First-principles data

a-Fe–Zr–P (63 at.% Fe, 20 at.% Zr and 17 at.% P) / DFT-r2SCAN (remark: a learned potential made the glass) / density 6.94 g/cm³
IrPS (space group P2_13), H interstitial (H_i), in the growth that favours it most / r²SCAN with HSE06 band edges / ΔH_f (E_F = E_VBM + E_g/2) 1.97 eV
Ta2Co (space group I4/mcm), +1.6% uniaxial strain along [001] / PET-OMAD-S (machine-learned potential) / strain energy per atom 2.517 meV/atom / uniaxial stress (tension positive) 3.322 GPa
FeAsTe (space group P2_1/c), at 600 K / DFT-r2SCAN / median MFP of heat-carrying phonons 43 nm / median v_g of heat-carrying phonons 3.0 km/s / median relaxation time of heat-carrying phonons 14 ps